Simulation summary

formula  symmetry  method  result
PdNi5  No. 187  r²SCAN  cell volume V 68.81 Å³; number of atoms in the cell 6
Zr  Fm-3m  LDA  cell volume V (4 atoms) 86.79 Å³; volume per atom 21.70 Å³
TiW2Re4  No. 107  PET-MAD-S 1.6 (machine-learned potential)  cell volume V 212.8 Å³; number of atoms in the cell 14; volume per atom 15.20 Å³
C13H16N2O3  No. 2  r²SCAN+rVV10  cell volume V 571.9 Å³; number of atoms in the cell 68; volume per atom 8.410 Å³
Ti4B2SnPb  P2/m  GGA-PBEsol  cell volume V (8 atoms) 127.8 Å³; volume per atom 15.98 Å³
HgWO4  No. 88  r²SCANh  cell volume V (Z = 4) 311.0 Å³; volume per atom 12.96 Å³
Ag8ZnAl4  No. 12  r²SCAN  cell volume V (Z = 2) 423.3 Å³; volume per atom 16.28 Å³
BaGa2O4  I-4  GGA-PBEsol  cell volume V (Z = 2) 227.6 Å³
PdPtSn4  No. 123  LDA  cell volume V 130.8 Å³; number of formula units Z 1
Ag2Ir3O8  No. 12  r²SCAN  cell volume V 340.3 Å³; number of atoms in the cell 26
2H delafossite AgInO2  -  r²SCAN  cell volume V (Z = 2) 118.5 Å³
Hf2GeSiO8  No. 35  GGA-PBE  cell volume V 257.8 Å³; number of atoms in the cell 24; volume per atom 10.74 Å³
Ti3N2  No. 160  PET-MAD-S 1.6 (machine-learned potential)  cell volume V (hexagonal axes) 168.9 Å³; number of formula units Z 3
Mg2ZrCu4Ge  P4/mmm  r²SCAN  cell volume V (8 atoms) 122.3 Å³
InAuP2O6  No. 5  PBE+D3(BJ)  cell volume V (20 atoms) 264.2 Å³
Sr2PbSnO6  P4/mmm  GGA-PBEsol  cell volume V (10 atoms) 142.8 Å³